Calculated properties

orthorhombic Ag1 B1 O4 Zn2 in Pmn2_1, orthorhombic by HSE06 with spin-orbit coupling -> excess of the least direct gap over the band gap by HSE06 with spin-orbit coupling 0.68 eV, narrowing of HSE06's band gap by spin-orbit coupling 0.02 eV